Computed values

AlGa3N4 (space group Pm) / r2SCAN / thermal expansion at 300 K (a): 3.4 ppm/K / thermal expansion at 300 K (b): 3.6 ppm/K / thermal expansion at 300 K (c): 3.8 ppm/K
Ta5Ge3 (space group I4/mcm) / r2SCAN / thermal expansion at 300 K (a): 5.3 ppm/K / thermal expansion at 300 K (b): 5.3 ppm/K / thermal expansion at 300 K (c): 12.2 ppm/K
stannite CdCu2S4Sn (space group I-42m) / r2SCAN / thermal expansion at 300 K (a): 10.9 ppm/K / thermal expansion at 300 K (b): 10.9 ppm/K / thermal expansion at 300 K (c): 6.7 ppm/K
LaMg2Pd (space group Cmcm) / r2SCAN / thermal expansion at 300 K (a): 9.1 ppm/K / thermal expansion at 300 K (b): 14.3 ppm/K / thermal expansion at 300 K (c): 20.0 ppm/K
LuO4W (space group P2/c) / r2SCAN+U / thermal expansion at 300 K (a): 2.7 ppm/K / thermal expansion at 300 K (b): 12.7 ppm/K / thermal expansion at 300 K (c): 4.8 ppm/K
Al3Ni (space group Pnma) / r2SCAN / thermal expansion at 300 K (a): 9.9 ppm/K / thermal expansion at 300 K (b): 12.0 ppm/K / thermal expansion at 300 K (c): 12.1 ppm/K
3R-NbS2 / r2SCAN+rVV10 / thermal expansion at 300 K (a): 6.9 ppm/K / thermal expansion at 300 K (b): 6.9 ppm/K / thermal expansion at 300 K (c): 11.5 ppm/K